Simulation summary

According to r2SCAN, monoclinic ordered Ga0.75Al0.25P [#6] has a formation energy of -0.6 eV/atom.
At the r2SCAN level, cubic Re2Nb3C [#213] shows a formation energy of -0.3 eV/atom.